Simulation summary

Crystal & Space group & Case & Method & Result \\
\hline
chalcopyrite CuBSe$_2$ & - & - & r2SCAN & wavenumber of the lowest-lying optical phonon at the Brillouin zone centre (negative if imaginary) 78.00 cm⁻¹ \\
Hf3InN & Pm-3m & - & rVV10 & wavenumber of the lowest-lying optical phonon at the Brillouin zone centre (negative if imaginary) 78.58 cm⁻¹ \\
AuCu2VSe4 & P-42m & - & HSE06 & wavenumber of the lowest-lying optical phonon at the Brillouin zone centre (negative if imaginary) 45.66 cm⁻¹ \\
Ba-Mg-In compound Ba$_2$MgIn$_3$ & Cm, no. 8 & at a pressure of 1 GPa & PBEsol & wavenumber of the lowest-lying optical phonon at the Brillouin zone centre (negative if imaginary) 59.97 cm⁻¹ \\
CaCu4Bi2 & R-3m & - & PBEsol & wavenumber of the lowest-lying optical phonon at the Brillouin zone centre (negative if imaginary) 19.42 cm⁻¹ \\
Cd6ZnS7 & R3m & - & r2SCAN & wavenumber of the lowest-lying optical phonon at the Brillouin zone centre (negative if imaginary) 22.85 cm⁻¹ \\
ordered ZnSe$_{0.125}$Te$_{0.875}$ & P-42m, no. 111 & - & Stillinger-Weber (force field) & wavenumber of the lowest-lying optical phonon at the Brillouin zone centre (negative if imaginary) 56.62 cm⁻¹ \\
BaAgZn2 & R-3m & - & PBEsol & wavenumber of the lowest-lying optical phonon at the Brillouin zone centre (negative if imaginary) 50.30 cm⁻¹; phonon-limited in-plane resistivity ρ$_{ab}$ at 300 K 28.80 μΩ cm; ρ$_{ph}$(300 K) along c 71.57 μΩ cm; dimensionless electron–phonon coupling λ$_{el}$-ph 0.733; average distance an electron travels between collisions at 300 K 4.011 nm \\
Sc3In2GaN6 & P3m1 & +3.38% shear strain between [1-100] and [0001] & PBEsol & wavenumber of the lowest-lying optical phonon at the Brillouin zone centre (negative if imaginary) 54.83 cm⁻¹ \\
copper lead arsenide CuPb$_2$As$_3$ & Cc, no. 9 & - & PET-MAD-S 1.6 (machine-learned potential) & wavenumber of the lowest-lying optical phonon at the Brillouin zone centre (negative if imaginary) 36.76 cm⁻¹ \\
chalcopyrite MgSiP$_2$ & - & -1% uniaxial strain parallel to [110] & PBEsol & wavenumber of the lowest-lying optical phonon at the Brillouin zone centre (negative if imaginary) 112.8 cm⁻¹ \\
Cu$_2$ZnSiSSe$_3$ & Cm, no. 8 & (001) biaxial strain, ε$_∥$ = +1.6%, ε$_⊥$ = 0 & PBEsol & wavenumber of the lowest-lying optical phonon at the Brillouin zone centre (negative if imaginary) 66.64 cm⁻¹ \\
Y2ScInN4 & Cmmm & -1% uniaxial strain along [010] & r2SCAN & wavenumber of the lowest-lying optical phonon at the Brillouin zone centre (negative if imaginary) 94.96 cm⁻¹ \\
rubidium potassium iridium chloride Rb$_2$KIrCl$_6$ & I4/m, no. 87 & - & PET-MAD-S 1.6 (machine-learned potential) & wavenumber of the lowest-lying optical phonon at the Brillouin zone centre (negative if imaginary) 24.84 cm⁻¹ \\
BaB$_2$GeO$_6$ & R-3, no. 148 & uniaxial ε_[0001] = +1.5%, ε$_⊥$ = 0 & r2SCAN & wavenumber of the lowest-lying optical phonon at the Brillouin zone centre (negative if imaginary) 100.5 cm⁻¹; average ε$_∞$ 3.086; zero-frequency electronic refractive index (directional average) 1.757; signed birefringence (n$_ε$ − n$_ω$) -0.088 \\
Cu$_2$ZnGeTe$_4$ & I-42m, no. 121 & -1.5% uniaxial strain parallel to [110] & PBEsol & wavenumber of the lowest-lying optical phonon at the Brillouin zone centre (negative if imaginary) 50.87 cm⁻¹ \\